First-principles data

Compound, Space group, Theory, Result
InVO₄, I4̄m2, PET-OMAD-S (machine-learned potential), unit cell volume 152.2 Å³; number of atoms in the cell 12
La₂Ir₂RhHg, C2/m, r2SCAN meta-GGA, volume of the conventional unit cell 241.8 Å³; number of atoms in the cell 12
Mn2VSn, Fm-3m, r2SCAN meta-GGA, conventional cell volume 256.0 Å³; number of atoms in the cell 16
ZnSiN2, P3m1, DFT-LDA, unit cell volume (Z = 1) 40.86 Å³
Nb₂ZrO₆, Immm, DFT (PBE), unit-cell volume 190.5 Å³; number of formula units Z 2
PbTe, P6₃/mmc, CHGNet 0.3.0 (machine-learned potential), cell volume 142.2 Å³; number of formula units Z 2
Hg₂Mg₃S₄Se, R3m, PW91, cell volume (hexagonal axes) 761.5 Å³; number of formula units Z 3; volume per atom 25.38 Å³
Ge₂AsP₃, Pnma, r2SCAN meta-GGA, unit cell volume (24 atoms) 557.3 Å³; volume per atom 23.22 Å³